Simulation summary

TiGeSi [Cmcm] / r2SCAN / product of λ and the phonons' mean square energy in r2SCAN, with any correction for spin-orbit coupling 183 meV² / logarithmic mean energy of the phonons that couple in r2SCAN, with any correction for spin-orbit coupling 27.2 meV